DFT results

DFT (r2SCAN) gives the Mg-Cu-In compound MgCu$_8$In$_3$ (P3m1) an unscreened Drude ħω_p of 4.82 eV, an unscreened plasma energy (minimum over polarisation directions) of 3.54 eV, an energy of the lowest-lying plasmon of 12.16 eV, a quasi-static Q$_{LSPR}$ (−ε$_1$/ε$_2$) at 633 nm of 0.66, a total solar absorptance of an opaque surface of 28 % and a luminous transmittance of a 10 nm thick film of 17 %.
DFT (r2SCAN) gives TiWMnFe (F-43m) an unscreened Drude ħω_p of 3.64 eV, an energy of the lowest-lying plasmon of 10.97 eV, a total solar absorptance of an opaque surface of 40 %, a luminous transmittance of a 10 nm thick film of 10 % and a mean imaginary part of the interband dielectric function from 800 to 2500 nm of 40.
DFT (r2SCAN) predicts that the Ca-Ru-Ga compound Ca$_2$RuGa$_3$ (P6$_3$/mmc) has an unscreened Drude ħω_p of 3.17 eV, an unscreened plasma energy (minimum over polarisation directions) of 3.08 eV, an energy of the lowest-lying plasmon of 13.83 eV, a total solar absorptance of an opaque surface of 45 %, a luminous transmittance of a 10 nm thick film of 21 % and a hyperbolic bandwidth of 0.00 eV.
DFT (r2SCAN) predicts that Sc3NiIn (P63/mmc) has an unscreened Drude ħω_p of 2.39 eV, an unscreened plasma energy (minimum over polarisation directions) of 1.99 eV, an energy of the lowest-lying plasmon of 12.04 eV, a total solar absorptance of an opaque surface of 45 %, a luminous transmittance of a 10 nm thick film of 25 % and a hyperbolic bandwidth of 0.00 eV.
DFT (r2SCAN) predicts that the Pd-Cu-Ga compound Pd$_3$CuGa$_4$ (R3) has an unscreened Drude ħω_p of 4.94 eV, an unscreened plasma energy (minimum over polarisation directions) of 4.55 eV, an energy of the lowest-lying plasmon of 17.09 eV, a total solar absorptance of an opaque surface of 41 %, a luminous transmittance of a 10 nm thick film of 15 % and a hyperbolic bandwidth of 0.00 eV.
DFT (r2SCAN) predicts that the magnesium nickel silicide MgNiSi$_2$ (Cmcm) has an unscreened Drude ħω_p of 4.75 eV, an unscreened plasma energy (minimum over polarisation directions) of 4.33 eV, an energy of the lowest-lying plasmon of 18.32 eV, a total solar absorptance of an opaque surface of 41 %, a luminous transmittance of a 10 nm thick film of 15 % and a hyperbolic bandwidth of 0.00 eV.
DFT (r2SCAN) gives the Y-Ir-Zn compound Y$_3$Ir$_2$Zn$_9$ (Immm) an unscreened Drude ħω_p of 3.62 eV, an unscreened plasma energy (minimum over polarisation directions) of 2.69 eV, an energy of the lowest-lying plasmon of 13.92 eV, a quasi-static Q$_{LSPR}$ (−ε$_1$/ε$_2$) at 633 nm of 0.62, a total solar absorptance of an opaque surface of 36 % and a luminous transmittance of a 10 nm thick film of 32 %.
DFT (r2SCAN) gives Zr$_8$C$_3$N$_4$ (C2/m) an unscreened Drude ħω_p of 3.65 eV, an unscreened plasma energy (minimum over polarisation directions) of 3.43 eV, an energy of the lowest-lying plasmon of 17.30 eV, a quasi-static Q$_{LSPR}$ (−ε$_1$/ε$_2$) at 633 nm of 0.15, a total solar absorptance of an opaque surface of 45 % and a luminous transmittance of a 10 nm thick film of 35 %.
DFT (r2SCAN) gives VCr (Pm-3m) an unscreened Drude ħω_p of 6.48 eV, an energy of the lowest-lying plasmon of 10.43 eV, a total solar absorptance of an opaque surface of 43 %, a luminous transmittance of a 10 nm thick film of 13 % and a mean imaginary part of the interband dielectric function from 800 to 2500 nm of 8.7.
DFT (r2SCAN) predicts that Sc5Rh4Ga (P4/mmm) has an unscreened Drude ħω_p of 3.74 eV, an unscreened plasma energy (minimum over polarisation directions) of 3.67 eV, an energy of the lowest-lying plasmon of 11.93 eV, a quasi-static Q$_{LSPR}$ (−ε$_1$/ε$_2$) at 633 nm of 0.37, a total solar absorptance of an opaque surface of 42 % and a luminous transmittance of a 10 nm thick film of 39 %.
DFT (r2SCAN) gives Sc2CBi (R-3m) an unscreened Drude ħω_p of 4.29 eV, an unscreened plasma energy (minimum over polarisation directions) of 1.29 eV, an energy of the lowest-lying plasmon of 13.61 eV, a total solar absorptance of an opaque surface of 45 % and a hyperbolic bandwidth of 0.25 eV.
DFT (r2SCAN) gives the Cu-Zn-In compound Cu$_6$ZnIn (Pmm2) an unscreened Drude ħω_p of 8.39 eV, an unscreened plasma energy (minimum over polarisation directions) of 7.86 eV, an energy of the lowest-lying plasmon of 12.14 eV, a quasi-static Q$_{LSPR}$ (−ε$_1$/ε$_2$) at 633 nm of 3.5, a total solar absorptance of an opaque surface of 19 % and a luminous transmittance of a 10 nm thick film of 48 %.
DFT (r2SCAN) gives the Sc-Mg-Pd-In compound Sc$_5$Mg$_2$Pd$_2$In (P4/mbm) an unscreened Drude ħω_p of 2.69 eV, an unscreened plasma energy (minimum over polarisation directions) of 1.98 eV, an energy of the lowest-lying plasmon of 11.90 eV, a quasi-static Q$_{LSPR}$ (−ε$_1$/ε$_2$) at 633 nm of 0.09, a total solar absorptance of an opaque surface of 43 % and a luminous transmittance of a 10 nm thick film of 29 %.
DFT (r2SCAN) gives ErPd2Si2 (I4/mmm) an unscreened Drude ħω_p of 5.60 eV, an unscreened plasma energy (minimum over polarisation directions) of 4.78 eV, an energy of the lowest-lying plasmon of 16.40 eV, a quasi-static Q$_{LSPR}$ (−ε$_1$/ε$_2$) at 633 nm of 0.46, a total solar absorptance of an opaque surface of 39 % and a luminous transmittance of a 10 nm thick film of 42 %.
DFT (r2SCAN) predicts that Y2NiAg (Amm2) has an unscreened Drude ħω_p of 3.99 eV, an unscreened plasma energy (minimum over polarisation directions) of 3.16 eV, an energy of the lowest-lying plasmon of 12.00 eV, a quasi-static Q$_{LSPR}$ (−ε$_1$/ε$_2$) at 633 nm of 0.28, a total solar absorptance of an opaque surface of 39 % and a luminous transmittance of a 10 nm thick film of 30 %.
DFT (r2SCAN) gives the Y-Cu-Au compound Y$_2$CuAu$_3$ (P4mm) an unscreened Drude ħω_p of 4.56 eV, an unscreened plasma energy (minimum over polarisation directions) of 4.37 eV, an energy of the lowest-lying plasmon of 11.07 eV, a quasi-static Q$_{LSPR}$ (−ε$_1$/ε$_2$) at 633 nm of 0.09, a total solar absorptance of an opaque surface of 48 % and a luminous transmittance of a 10 nm thick film of 29 %.